Formula; Case; Method; Remark; Only stable charge [e]
gallium mononitride; substitutional In on the Ga site next to substitutional In on the Ga site; HSE06 hybrid DFT; shallow levels aren't counted; 0